DFT results

Calculations on CaNi4Ga3 [R-3m, #166] with MACE-MPA-0 (machine-learned potential) yield a unit-cell volume (hexagonal axes) of 367.9 Å³ and a number of atoms in the cell of 24.
Calculations on chalcopyrite MgSiP2 [I-42d] with r2SCANh yield a unit cell volume (Z = 4) of 332.3 Å³ and a volume per atom of 20.77 Å³.
With PBEsol, we obtain for Tl2FBr [R-3m, #166] a cell volume (hexagonal axes, Z = 3) of 322.5 Å³.
Calculations on Bi2SnS4 [C2/m, #12] with r2SCAN+rVV10 yield a unit cell volume of 380.8 Å³ and a number of formula units Z of 2.
Calculations on Ag2CdSiSe4 [I-42m, #121] with SevenNet-l3i5+D3(BJ) (machine-learned potential) yield a volume of the unit cell (Z = 2) of 405.8 Å³ and a volume per atom of 25.37 Å³.
With r2SCAN, we obtain for MnCo7As23S [P1] a conventional cell volume (32 atoms) of 553.0 Å³.
With Hartree-Fock, we obtain for K2MgZrS4 [P2/m, #10] a unit cell volume of 199.1 Å³ and a number of atoms in the cell of 8.
Calculations on Au2V2O7 [P-1, #2] with r2SCAN+U yield a conventional cell volume (22 atoms) of 348.5 Å³.